{"compound": "cubic AlAgCs2Br6", "space_group": "Fm-3m, cubic", "method": "GGA-PBE", "unit-cell volume (Z = 4) [Å³]": 1311, "volume per atom [Å³]": 32.76}